At the MACE-MPA-0 (machine-learned potential) level, In2PSb in P-4m2 (at 6 GPa) shows a V/N of 22.8 Å^3/atom.
At the r2SCAN+rVV10 level, C₇H₁₄ClNO₂ in #11 shows an average Bader volume per C atom of 7.4 Å3, an average Bader volume per H atom of 5.1 Å3, an average Bader volume per O atom of 17.9 Å3, an average Bader volume per N atom of 11.8 Å3 and an average Bader volume per Cl atom of 34.0 Å3.